DFT results

DFT (r2SCAN) predicts that TiV$_5$W$_2$ (No. 139) has a site moments (Ti) of 0.60 μB and a site moments (W) of -0.13 μB.

r²SCAN+U gives CeOCl (No. 129) (at 600 K) a median free path (heat carriers) of 4.8 nm, a median speed (heat carriers) of 2.5 km/s and a median lifetime (heat carriers) of 2.3 ps.

DFT (r2SCAN) predicts that ScCo$_3$ (No. 194) has a mean Bader charge (Sc) of 1.53 e and a mean Bader charge (Co) of -0.51 e.

DFT (r2SCAN) gives TiNbGa$_2$ (No. 123) a density of states within about 0.2 eV of the Fermi level of 0.448 states/eV per atom, a mean Fermi velocity of 5.488 10⁵ m/s, a Drude plasma energy (mean over directions) of 5.125 eV, a Drude plasma energy (in the basal plane) of 5.111 eV, a Drude plasma energy (along c) of 5.151 eV and a resistivity times mean free path, ρλ (mean over directions) of 11.84 10⁻¹⁶ Ω m².

hybrid DFT (HSE06) gives an In substitutional on Cd in RbCdCl$_3$ (No. 62) a transition level above valence band (+1/-1) of 3.65 eV and a transition level below conduction band (+1/-1) of 1.47 eV.

DFT (r2SCAN) gives HfZrIr (No. 62) an interband ε2 (0.5 eV) of 42, an interband ε2 (0.75 eV) of 30, an interband ε2 (1 eV) of 26, an interband ε2 (1.25 eV) of 26, an interband ε2 (1.5 eV) of 24 and an interband ε2 (2 eV) of 19.

DFT (r2SCAN) predicts that Pt4Zn7Ga (P-1) has a plasma frequency of 4.67 eV, a rms Fermi velocity of 6.81 ×10⁵ m/s, a resistivity times mean free path of 16.6 ×10⁻¹⁶ Ω m², a lowest plasma frequency of 3.56 eV, a highest plasma frequency of 5.69 eV and a resistivity times mean free path along best axis of 11.8 ×10⁻¹⁶ Ω m².

r²SCAN with HSE06 band edges gives a vacancy on the O sublattice in BaBPO$_5$ (No. 154) (site 3b at 0.96 0 1/6) (remark: further charges may be stable) an emission width at 300 K (hole capture at charge +1) of 1.14 eV.